Zn2GeTe4 (I-4) by SevenNet-l3i5 (machine-learned potential) => cell volume V 434.2 Å³, number of formula units Z 2
CsRbMg2Cl6 (P-6m2) by PET-MAD-S 1.6+D3(BJ) (machine-learned potential) => volume of the conventional unit cell 267.9 Å³, number of formula units Z 1, volume per atom 26.79 Å³
In4GaAs4Sb (R3m) by DFT (LDA) => volume of the unit cell (hexagonal axes, 30 atoms) 832.1 Å³
La2CrIr3As4 (P-4m2) by DFT-r2SCAN => volume of the unit cell 189.9 Å³, number of atoms in the cell 10, volume per atom 18.99 Å³
titanium orthosilicate (I41md) by MACE-MPA-0+D3(BJ) (machine-learned potential) => volume of the conventional unit cell (24 atoms) 219.6 Å³
Ba2Ru2AsPF2 (Imma) by PET-OMAD-S (machine-learned potential) => cell volume (Z = 4) 626.5 Å³
Fe2Ru5Si (Pbam) by DFT-r2SCAN (remark: not the ground state) => unit cell volume (Z = 2) 207.4 Å³
CuHfF6 (R-3) by DFT-r2SCAN (remark: doubtful) => conventional cell volume (hexagonal axes, 24 atoms) 380.1 Å³